- SrEu₂Cl₆ (P3̄m1, No. 164): DFT (r2SCAN) density 3.96 g/cm³, energy above competing phases 6 meV/atom, cohesive energy 4.33 eV/atom
- La₂CuInSe₃S₂ (Cmc2₁, No. 36): r2SCAN+rVV10 density 6.11 g/cm³, cohesive energy 4.88 eV/atom